Calculated properties

We ran r2SCAN on the (10-10) surface of GdHg3 (P63/mmc) and found that its adsorption energy of whole NH3 in r2SCAN is -0.70 eV.